DFT results

crystal	symmetry	functional	remark	result
CaGeN2	No. 166	DFT-PBEsol	doubtful: the cell is unstable against strain in DFT	C11 89.09 GPa; C12 33.25 GPa; C13 46.37 GPa; C33 218.3 GPa; C44 -8.62 GPa
Ba3Th3Sb2As4	P-3m1	r2SCAN+rVV10	-	effective hole mass mh* along the direction of largest mass 39.06 m0; energy separation between the highest and second-highest valence bands at the VBM k-point 0.00 eV; smallest vertical gap to the next band up among states near the conduction band edge 0.31 eV; minimum VB1–VB2 splitting over states near the VBM 0.00 eV; max(⟨me*⟩, ⟨mh*⟩) 0.75 m0; e–h directional contrast 9.3